At the r2SCAN level, a (20-21)-oriented La3PdGa3Si2 surface (space group P-62m) shows a surface energy of 1.16 J/m2.
At the r2SCAN level, the (100) surface of TiTaCo6 (space group Fm-3m) shows a surface energy of 2.55 J/m2.